Computed values

Calculations on Ti₈ON₄ [#115] with r²SCAN yield a ρ_a(300 K) of 90 micro-ohm cm and a ρ_c(300 K) of 77 micro-ohm cm.